DFT results

Tl3AsS3 (R3m, no. 160) was studied in GGA-PBE, where its unit cell volume (hexagonal axes) equals 611.7 Å³, its number of atoms in the cell equals 21 and its volume per atom equals 29.13 Å³.

Within rigid-ion Morse (force field), Fe4ZnCaO8 (R3m, no. 160) is found to have a unit cell volume (hexagonal axes, 42 atoms) of 457.8 Å³.

CsSrCl3 (Cm) was studied in GGA-PBEsol, where its unit cell volume (10 atoms) equals 354.0 Å³.

NdCeGeCl2 (P3m1, no. 156) was studied in r²SCAN+rVV10, where its unit cell volume equals 142.7 Å³ and its number of formula units Z equals 1.

BaAg2SiSe4 (I-42m) was studied in PET-MAD-S 1.6 (machine-learned potential), where its unit cell volume (16 atoms) equals 420.3 Å³ and its volume per atom equals 26.27 Å³.

Ta2Ca3O8 (C2/c, no. 15) was studied in r²SCAN, where its unit cell volume equals 729.6 Å³ and its number of formula units Z equals 4.

Within r²SCAN, ordered Mg0.25Cd0.25Zn0.5O (I-42m, no. 121) is found to have a unit cell volume of 204.5 Å³ and a number of atoms in the cell of 16.

Cd5Te4I2 (P-4m2) was studied in optB86b-vdW, where its unit cell volume (11 atoms) equals 404.8 Å³ and its volume per atom equals 36.80 Å³.

Within r²SCAN+U, FeSr2O4 (P2_1/c, no. 14) is found to have a unit cell volume (28 atoms) of 417.8 Å³.

Within r²SCAN+U, Mg2MnSc2V3O19P4HF (P1, no. 1) is found to have a unit cell volume (Z = 1) of 418.4 Å³ and a volume per atom of 12.68 Å³.

KHP2O6 (P1, no. 1) was studied in r²SCAN, where its unit cell volume equals 182.7 Å³, its number of atoms in the cell equals 10 and its volume per atom equals 18.27 Å³.

Tl2SbBi (I-42d) was studied in HSE06, where its unit cell volume (16 atoms) equals 623.0 Å³.

AlGa2InSb3As (Amm2, no. 38) was studied in r²SCAN, where its unit cell volume equals 462.6 Å³, its number of formula units Z equals 2 and its volume per atom equals 28.91 Å³.

Within HSE06, Cd2Mg2S3Se (Pmm2, no. 25) is found to have a unit cell volume of 198.9 Å³ and a number of formula units Z of 1.

ordered ZrSnS3.5Se0.5 (Cm, no. 8) was studied in MACE-MPA-0 (machine-learned potential), where its unit cell volume equals 591.6 Å³, its number of atoms in the cell equals 24 and its volume per atom equals 24.65 Å³.

Within r²SCAN, Y2Si2Sb (R-3m) is found to have a unit cell volume (hexagonal axes) of 347.2 Å³ and a number of atoms in the cell of 15.